With BEEF-vdW, we obtain for Rh2Sn3Pb [Fmm2] a formation enthalpy of -0.28 eV/atom.
Calculations on Ru2Si3 [Pbcn] with revTPSS yield a formation enthalpy of -0.70 eV/atom.
Calculations on CaIrIn4 [Cmcm] with r2SCAN yield a mean atomic volume of 23.4 Å3/atom.
Calculations on Y3Ag2Au [P4/mmm] with r2SCAN yield a DOS(EF) of 0.53 per eV per atom.
With r2SCAN, we obtain for Rb2Al2O(PO4)2 [P-1] an energy above the convex hull of 11 meV/atom, an atomisation energy per atom of 5.51 eV/atom and a calculated density of 3.08 g/cm3.
With r2SCAN+U and HSE06, we obtain for AgMnV2O7 [C2] a 11 component of the elastic stiffness tensor in Voigt notation of 140 GPa, a 12 component of the elastic stiffness tensor in Voigt notation of 59.3 GPa, a 13 component of the elastic stiffness tensor in Voigt notation of 78.8 GPa, a 22 component of the elastic stiffness tensor in Voigt notation of 94.0 GPa, a 23 component of the elastic stiffness tensor in Voigt notation of 84.9 GPa and a 33 component of the elastic stiffness tensor in Voigt notation of 168 GPa.
Calculations on Ga2As2Se3Te3 [P2/m] (-0.5% uniaxial strain parallel to [010]) with r2SCAN yield a longest center-to-vertex distance in the Te coordination polyhedron of 2.903 Å and a mean lateral strain ε_lat of 0.257 %.
With r2SCAN with HSE06 band edges, we obtain for a Pd self-interstitial in Rb3PdH5 [P4/mbm] (remark: further charges may be stable) an unpaired-electron count n_unp at a net charge of +2 of 0.00, an unpaired-electron count n_unp at a net charge of +1 of 1 and an unpaired-electron count n_unp at a net charge of 0 of 0.00.
Calculations on CrNi2Al [Pm-3m] with PBEsol (remark: not the ground state) yield a lattice parameter a of 5.715 Å, a calculated density of 6.987 g/cm3 and a mean distance to the closest neighbouring atom of 2.458 Å.
With r2SCAN+rVV10, we obtain for antiperovskite Sr3SnO a Pugh ratio (K/G) of 1.22, a longitudinal speed of sound of 4.65 km s⁻¹, a transverse sound velocity of 2.91 km s⁻¹, a mean sound speed of 3.20 km s⁻¹, a ΘD of 318 K and a lower limit of lattice thermal conductivity of 0.65 W/m-K.
With PET-OMAD-S (machine-learned potential), we obtain for Sc2Y2GaSb5 [R-3m] a lowest optical phonon frequency at Γ (imaginary shown as negative) of 43.23 cm^-1.
Calculations on Pd2AuGaO5 [P2/m] with r2SCAN yield a mean atomic volume of 11.9 Å3/atom.
Calculations on La4CoInSb [Cmcm] with r2SCAN yield a DOS at EF with SOC of 0.64 per eV per atom.
With r2SCAN, we obtain for Zr6Ru7Ga16 [Fm-3m] a calculated density of 8.42 g/cm3, a signed distance to the hull of all other phases (positive above) of 64 meV/atom, an atomisation energy per atom of 4.79 eV/atom and a density of states at the Fermi energy of 0.42 per eV per atom.
Calculations on Ag3TeO3F3 [R3] with r2SCAN+rVV10 yield a formation enthalpy of -1.10 eV/atom.
Calculations on Sr2La3CoFe4O15 [R3m] with r2SCAN+U (remark: has imaginary modes; may be too low, without LO-TO splitting) yield a maximum phonon frequency of 737 cm^-1.
With r2SCAN, we obtain for Ti2Ag [I4/mmm] (300 K) a median group velocity of heat-carrying phonons along the direction of lowest thermal conductivity of 2.4 km s⁻¹ and a κ-weighted median phonon lifetime for transport along the least conductive direction of 11 ps.
With r2SCAN+SOC, we obtain for conduction electrons in Sr2InTaO6 [I4/m] a Seebeck coefficient at 900 K and a carrier concentration of 1e+18 cm⁻³ of -729 uV/K, a Seebeck coefficient at 900 K and a carrier concentration of 1e+19 cm⁻³ of -531 uV/K, a Seebeck coefficient at 900 K and a carrier concentration of 1e+20 cm⁻³ of -337 uV/K and a Seebeck coefficient at 900 K and a carrier concentration of 1e+21 cm⁻³ of -167 uV/K.
With r2SCAN+rVV10, we obtain for MgCd2Se3 [Imm2] a NN Mg–Se separation of 2.56 Å and a NN Cd–Se separation of 2.64 Å.
Calculations on YIn4Br7 [C2/m] with r2SCAN+rVV10 yield an in-plane electron effective mass of 0.80 m_e, a DOS effective mass md* of the conduction band of 0.85 m_e, a Nc at 300 K of 2e+19 cm^-3, an E_CB2 − E_CB1 of 0.07 eV, a hole effective mass of 1.2 m_e and an in-plane effective mass of holes of 1.1 m_e.
Calculations on the (112) surface of BaMg4Si3 [P4/mmm] with PBEsol yield a surface energy per unit area of 0.87 J/m².
With r2SCAN, we obtain for an isolated Si solute atom in Ta5N6 [P6_3/mcm] (remark: it replaces Ta; with a chemical potential of -1.7 eV for the replaced atom) an impurity solution energy relative to its pure element of 0.32 eV.
Calculations on NpF5 [I4/m] with r2SCAN+rVV10 shifted to the HSE06 gap yield a direct optical absorption onset E_onset at 1 μm⁻¹ of 4.93 eV, a calculated offset of the absorption onset above the band gap of 1.18 eV, a direct optical absorption onset E_onset at 10 μm⁻¹ of 5.62 eV, an α_dir(589 nm) of 0.00 per μm and a photovoltaic efficiency limit of a 0.5 μm film from direct optical transitions of 0.1 %.
Calculations on C12H13BrO2 [C2] with r2SCAN+rVV10 yield a bulk modulus K of 13 GPa.